Computed values

At the r²SCAN level, orthorhombic Pd6SrSi6 [Ibam] shows a mean Bader basin volume (Sr) of 17.0 Å³, a mean Bader basin volume (Pd) of 17.9 Å³ and a mean Bader basin volume (Si) of 13.2 Å³.
According to r²SCAN, orthorhombic Zn8Co3Sc3 [Immm] has a mean Bader basin volume (Sc) of 11.7 Å³, a mean Bader basin volume (Co) of 13.9 Å³ and a mean Bader basin volume (Zn) of 17.0 Å³.
According to r2SCAN+U, monoclinic NpCs3O2Cl4 [C2/c] has a mean Bader basin volume (Cs) of 38.8 Å³, a mean Bader basin volume (Np) of 17.5 Å³, a mean Bader basin volume (O) of 18.1 Å³ and a mean Bader basin volume (Cl) of 36.6 Å³.
At the r²SCAN level, tetragonal AuAg4Sc5 [P4/mmm] shows a mean Bader basin volume (Sc) of 11.9 Å³, a mean Bader basin volume (Ag) of 27.5 Å³ and a mean Bader basin volume (Au) of 28.7 Å³.
According to r²SCAN, tetragonal FeMn2Cr [P4/mmm] has a mean Bader basin volume (Cr) of 12.2 Å³, a mean Bader basin volume (Mn) of 12.2 Å³ and a mean Bader basin volume (Fe) of 13.3 Å³.
At the r2SCAN+U level, ScV2O6 [Cm] shows a mean Bader basin volume (Sc) of 8.9 Å³, a mean Bader basin volume (V) of 7.5 Å³ and a mean Bader basin volume (O) of 15.6 Å³.
At the r²SCAN level, orthorhombic Au2Pd3Mg [Cmmm] shows a mean Bader basin volume (Mg) of 5.4 Å³, a mean Bader basin volume (Pd) of 17.3 Å³ and a mean Bader basin volume (Au) of 19.1 Å³.
According to r²SCAN, VCo2Rh [P4/mmm] has a mean Bader basin volume (V) of 9.2 Å³, a mean Bader basin volume (Co) of 11.6 Å³ and a mean Bader basin volume (Rh) of 15.9 Å³.
At the r²SCAN level, cubic Yb (ytterbium) [Im-3m] shows a mean Bader basin volume (Yb) of 33.7 Å³.
At the r²SCAN level, hexagonal Zn4PtSc [P6/mmm] shows a mean Bader basin volume (Sc) of 10.9 Å³, a mean Bader basin volume (Pt) of 21.9 Å³ and a mean Bader basin volume (Zn) of 14.6 Å³.
According to r2SCAN+rVV10, monoclinic C11H15Cl6NO3 [P2_1] has a mean Bader basin volume (C) of 7.1 Å³, a mean Bader basin volume (H) of 5.7 Å³, a mean Bader basin volume (O) of 17.2 Å³, a mean Bader basin volume (N) of 13.6 Å³ and a mean Bader basin volume (Cl) of 28.1 Å³.
According to r²SCAN, tetragonal Cs2ThAs2O8 [I4_1/amd] has a mean Bader basin volume (Cs) of 35.6 Å³, a mean Bader basin volume (Th) of 17.4 Å³, a mean Bader basin volume (As) of 8.1 Å³ and a mean Bader basin volume (O) of 17.1 Å³.